Computed values

According to DFT-r2SCAN, LaAu3Al2 (Cmcm) has an average volume per atom of 20.5 Å³ per atom.